DFT results

Formula, Symmetry, Theory, Remark, Result
BaNdO(BO3), P-62m, DFT (r2SCAN), -, unit-cell volume (Z = 3) 321.1 Å³
TaPd3, Pmmn, hybrid DFT (HSE06), -, cell volume (Z = 2) 121.2 Å³
CaAl2C2, P-3m1, DFT (r2SCAN), -, conventional cell volume 64.80 Å³; number of atoms in the cell 5; volume per atom 12.96 Å³
Pd2Co3Pt2Ni, I-4m2, DFT (r2SCAN), -, volume of the unit cell 212.1 Å³; number of formula units Z 2
La4BiAsSb2, P2/m, DFT (r2SCAN), -, cell volume 274.5 Å³; number of atoms in the cell 8; volume per atom 34.32 Å³
Nd2Mo2O7, I4_1/a, r2SCAN+U, -, cell volume 582.6 Å³; number of atoms in the cell 44; volume per atom 13.24 Å³
rock-salt InN, Fm-3m, DFT-PBE, -, unit cell volume (Z = 4) 103.8 Å³; volume per atom 12.98 Å³
NpP2, I4mm, DFT (r2SCAN), -, unit cell volume (24 atoms) 478.1 Å³
BaAs2O6, C2/c, DFT (r2SCAN), -, unit cell volume 514.1 Å³; number of formula units Z 4
FeB-type ZrSi, -, PET-OMat-S (machine-learned potential), -, cell volume 141.8 Å³; number of atoms in the cell 8
Y2CdF8, C2/m, DFT (r2SCAN), -, volume of the unit cell (Z = 2) 266.4 Å³
Sn5S3Te2, Immm, r2SCAN+rVV10, -, unit cell volume 542.8 Å³; number of atoms in the cell 20
SiGe2N4, P21/m, DFT-PBEsol, -, unit cell volume 166.0 Å³; number of atoms in the cell 14
Mg3Ti5C2O4, P3m1, DFT (r2SCAN), -, unit cell volume (Z = 1) 152.3 Å³
zinc-blende InSb, F-43m, r2SCAN+rVV10, -, cell volume 277.4 Å³; number of atoms in the cell 8; volume per atom 34.67 Å³
CsMgAlP2, C2/m, DFT (r2SCAN), -, volume of the unit cell (20 atoms) 551.5 Å³
TaMo2N3, P-6m2, PET-OMat-S (machine-learned potential), -, cell volume 62.62 Å³; number of formula units Z 1
B2SbAs, P3m1, DFT (r2SCAN), -, cell volume 63.69 Å³; number of atoms in the cell 4; volume per atom 15.92 Å³
Zn2TaN3, Cmc2_1, DFT (r2SCAN), -, unit-cell volume 301.9 Å³; number of atoms in the cell 24
Co3Cu, P4/mmm, DFT-PBEsol, -, volume of the conventional unit cell 42.66 Å³; number of atoms in the cell 4
In2Al5AsSb3P3, Cm, DFT-PBEsol, -, cell volume (28 atoms) 712.6 Å³; volume per atom 25.45 Å³
Hf2Ni2GaBi, P-4m2, DFT-PBEsol, -, volume of the conventional unit cell (6 atoms) 107.3 Å³
LiMgCr(PO4)2, Cm, r2SCAN+U, -, unit cell volume (26 atoms) 261.8 Å³
YSc2In2N5, Amm2, PET-OMAD-S (machine-learned potential), -, cell volume 496.9 Å³; number of formula units Z 4; volume per atom 12.42 Å³
GaNH2, P3m1, SevenNet-0+D3(BJ) (machine-learned potential), -, volume of the unit cell 41.36 Å³; number of atoms in the cell 4; volume per atom 10.34 Å³
YRh2Al2, I4/mmm, DFT-PBEsol, -, unit-cell volume (10 atoms) 174.0 Å³
VMo3N4, P-3m1, MACE-MPA-0 (machine-learned potential), -, unit cell volume (8 atoms) 77.81 Å³; volume per atom 9.726 Å³
CoGaAl2, Cmcm, DFT (r2SCAN), -, unit cell volume (16 atoms) 221.6 Å³
K2AcSbTe4, P2/m, BLYP, -, volume of the unit cell 338.8 Å³; number of atoms in the cell 8
Cs2LiMoCl6, R-3, r2SCAN+U+rVV10, -, "cell volume V (hexagonal axes, 90 atoms) 2472 Å³"
Se, Pmma, PET-MAD-S 1.6 (machine-learned potential), doubtful: it relaxed to a cell whose proportions differ from the given one's by over 8%, conventional cell volume 99.88 Å³; number of atoms in the cell 4
ordered TlI0.5Br0.5, P6_3/mmc, r2SCAN+rVV10, -, unit cell volume (8 atoms) 312.2 Å³; volume per atom 39.03 Å³